First-principles data

We ran r²SCAN on MnFe5Ni2 [Pmmm] and found that its unit cell volume (Z = 1) is 94.47 Å³.